Computed values

| Compound | Space group | System | Theory | Scalar surface stress ½ Tr f (positive if tensile) [N/m] |
|---|---|---|---|---|
| (100) La$_5$Au$_2$ surface | No. 15 | terminated by a half layer of La over La and Au | r²SCAN | 1.1 |